Computed values

| crystal | space group | case | functional | calculated band gap [eV] |
|---|---|---|---|---|
| Li4H3Cl | Pm-3m | - | HSE06@PBE | 5.1 |
| β-MoSi2 | P6422 | - | DFT (r2SCAN) | 0.2 |
| MgPt2Al | - | (001) film, about 10 Å thick (on the ordered crystal's own axes) | DFT (PBEsol) | 0.0 |
| ThRe2C3 | Cmmm | - | DFT (r2SCAN) | 0.0 |